Sc$_{2}$Zr$_{3}$Fe$_{2}$ [C2/m, no. 12] (for T = 600 K) was studied in r2SCAN meta-GGA (remark: metallic, and in good metals electrons carry most of the heat; the lattice part leaves out scattering by electrons, so may be too high), where its lattice thermal conductivity κ$_{L}$ equals 2.9 W/mK, its isotopically pure lattice thermal conductivity equals 2.9 W/mK, its lattice thermal conductivity at a grain size of 100 nm equals 2.4 W/mK, its phonon thermal diffusivity D$_{ph}$ equals 1.4 mm²/s, its ρc_v equals 2.06 MJ/(m³ K) and its mode-heat-capacity-weighted average anharmonic linewidth as a percentage of frequency equals 1.8.
Within r2SCAN meta-GGA, Ba$_{3}$Cu$_{4}$As$_{4}$ [C2/m, no. 12] is found to have a single-crystal elastic constant C46 of -2.2 GPa.
Within r2SCAN meta-GGA, the Mg$_{7}$Zn$_{4}$GeO$_{12}$(11$\bar{2}$0) surface [P3m1, no. 156] is found to have a γ$_{surf}$ of 1.51 J/m².
Ca$_{2}$Ir$_{4}$GeAs$_{3}$ [P$\bar{4}$m2, no. 115] was studied in r2SCAN meta-GGA, where its single-crystal elastic constant C11 equals 204 GPa, its single-crystal elastic constant C12 equals 117 GPa, its single-crystal elastic constant C13 equals 123 GPa, its single-crystal elastic constant C33 equals 245 GPa, its single-crystal elastic constant C44 equals 53.9 GPa and its single-crystal elastic constant C66 equals 56.9 GPa.
Pt5AlP [P4/mmm] was studied in HSE06 + SOC, where its undoped Seebeck coefficient at room temperature equals 0 μV K⁻¹, its undoped Seebeck coefficient at 600 K equals 1 μV K⁻¹ and its undoped Seebeck coefficient at 900 K equals 1 μV K⁻¹.
Within r2SCAN meta-GGA, FrCmO$_{2}$ [P6$_{3}$/mmc, no. 194] is found to have an effective mass of electrons in the (001) plane of 0.38 mₑ and an effective mass of electrons along the crystallographic c axis of 0.80 mₑ.
FrCsAgTlCl$_{6}$ [F$\bar{4}$3m, no. 216] was studied in PBEsol+SOC, where its atomic volume equals 28.9 Å³/atom.
YRh$_{3}$ [R$\bar{3}$m, no. 166] was studied in r2SCAN meta-GGA, where its K$_{0}$ equals 180 GPa.
K2PuPd3H12 [R-3m] was studied in r2SCAN meta-GGA, where its avg. Bader charge (K) equals 0.83 e, its avg. Bader charge (Pu) equals 1.78 e, its avg. Bader charge (Pd) equals 0.08 e and its avg. Bader charge (H) equals -0.31 e.
Within DFT (PBEsol), CuAgAl$_{2}$Se$_{2}$Te$_{2}$ [P1, no. 1] is found to have an atomic volume of 25.3 Å³/atom.
Within r2SCAN meta-GGA, HoAu [Cmcm] is found to have an absorptive part of the interband relative permittivity at 3 eV of 4.2 and an absorptive part of the interband relative permittivity at 5 eV of 6.4.
Within r2SCAN meta-GGA, zincblende LiF is found to have a theoretical band-gap energy of 8.66 eV. Experiment gives LiF (Fm-3m) a band gap of 13.7 eV (single crystal, direct).
Within DFT (PBEsol), V2Ga3Si [Fdd2] is found to have a density of states N(E) averaged over approximately E$_{F}$ ± 0.4 eV of 0.714 states/eV per atom.
Within r²SCAN+rVV10, CsThS2F [P21/m] is found to have a K$_{0}$ of 28 GPa.
A Dy substitutional on Cu in Cu$_{2}$MgSiTeSe$_{3}$ [Cm, no. 8] was studied in r²SCAN with HSE06 band edges (remark: further charges may be stable; 4f levels left out), where its (2+/0) charge transition level above the VBM equals 1.14 eV and its (2+/0) charge transition level below the CBM equals 0.63 eV.
Within r²SCAN + SOC, holes in YBi3V4O16 [C222] is found to have a peak relaxation-time-normalized power factor at room temperature of 12 ×10¹⁰ W/(m K² s), a peak relaxation-time-normalized power factor at 600 K of 20 ×10¹⁰ W/(m K² s) and a peak relaxation-time-normalized power factor at 900 K of 25 ×10¹⁰ W/(m K² s).
VCoP [Pnma, no. 62] was studied in r2SCAN meta-GGA, where its Young's modulus E equals 353 GPa, its Poisson ratio equals 0.22, its density equals 6.85 g/cm^3, its bulk modulus −V(∂P/∂V) equals 213 GPa, its universal anisotropic index equals 0.11 and its bulk modulus divided by modulus of rigidity equals 1.48.
Within HSE06 + SOC, holes in Ag2Mg2TeO6 [C2/m] is found to have a Seebeck coefficient at 900 K and a carrier concentration of 1e+18 cm⁻³ of 722 μV K⁻¹, a Seebeck coefficient at 900 K and a carrier concentration of 1e+19 cm⁻³ of 523 μV K⁻¹, a Seebeck coefficient at 900 K and a carrier concentration of 1e+20 cm⁻³ of 326 μV K⁻¹ and a Seebeck coefficient at 900 K and a carrier concentration of 1e+21 cm⁻³ of 142 μV K⁻¹.
Within r2SCAN meta-GGA, La$_{3}$InO$_{6}$ [Cmc2$_{1}$, no. 36] is found to have a single-crystal elastic constant C11 of 186 GPa, a single-crystal elastic constant C12 of 74.5 GPa, a single-crystal elastic constant C13 of 83.7 GPa, a single-crystal elastic constant C22 of 187 GPa, a single-crystal elastic constant C23 of 78.8 GPa and a single-crystal elastic constant C33 of 233 GPa.
ScZnGe [P6$_{3}$/mmc, no. 194] was studied in r2SCAN meta-GGA, where its atomic volume equals 17.7 Å³/atom.
Within r²SCAN+rVV10 shifted to the HSE06 gap, Cs3Pr2SmSe6 [C2/m] is found to have a long-wavelength refractive index of 2.28, a clamped-ion dielectric permittivity ε(∞) of 5.22, a refractive index at 589 nm of 2.45, an optical birefringence (λ → ∞) of 0.092, a birefringence at 589 nm of 0.132 and an Abbe value of 9.3.
the HfCo$_{2}$P$_{2}$(10$\bar{1}$1) surface [P$\bar{3}$m1, no. 164] (d$_{slab}$ = 13.9 Å) was studied in PBEsol+DMFT, where its largest screened d-shell local moment in the paramagnetic phase equals 0.727 μ_B, its largest instantaneous d-shell magnetic moment equals 1.446 μ_B and its effective mass enhancement equals 1.709.
Within r²SCAN+rVV10, TlAgCdCl6 [P-31c] is found to have an average QTAIM atomic volume of Tl of 17.8 Å3, an average QTAIM atomic volume of Ag of 19.3 Å3, an average QTAIM atomic volume of Cd of 15.7 Å3 and an average QTAIM atomic volume of Cl of 28.5 Å3.
Within r2SCAN meta-GGA, Ce$_{3}$Ni$_{2}$B$_{2}$N$_{3}$ [I4/mmm, no. 139] is found to have a Ce 5d orbital occupancy per atom of 1.8, a mean energy of the filled cerium 5d states measured from the Fermi level of -3.16 eV, a Ce 4f orbital occupancy per atom of 1.0, a mean energy of the filled cerium 4f states measured from the Fermi level of -1.00 eV, a Ni 3d orbital occupancy per atom of 8.7 and a mean energy of the filled nickel 3d states measured from the Fermi level of -2.48 eV.